DFT results

r²SCAN predicts that TbCoC (space group P42/mmc) has a cell volume (6 atoms) of 92.16 Å³. MACE-MPA-0 (machine-learned potential) gives trigonal In2TaTi3 (space group P-3m1) a volume of the conventional unit cell of 109.4 Å³, a number of atoms in the cell of 6 and a volume per atom of 18.23 Å³. r²SCAN predicts that tetragonal La4PS3 (space group I4/mmm) has a unit cell volume (16 atoms) of 417.6 Å³ and a volume per atom of 26.10 Å³. BEEF-vdW predicts that monoclinic AgCu2Zn (space group Pm) has a unit cell volume (Z = 1) of 58.12 Å³ and a volume per atom of 14.53 Å³. HSE06 predicts that hexagonal PdSn (space group P63/mmc) has a unit cell volume of 80.15 Å³ and a number of formula units Z of 2. GFN1-xTB (tight binding) predicts that rhombohedral Ge2Si5 (space group R3m) has a conventional cell volume (hexagonal axes) of 949.2 Å³ and a number of atoms in the cell of 42. PBEsol gives Cu3TaSe2S2 (space group Cmm2) a conventional cell volume (Z = 2) of 335.6 Å³ and a volume per atom of 20.98 Å³. MACE-MPA-0+D3(BJ) (machine-learned potential) predicts that Hf2N2O (space group I4/mmm) has a volume of the unit cell of 172.7 Å³, a number of formula units Z of 2 and a volume per atom of 17.27 Å³.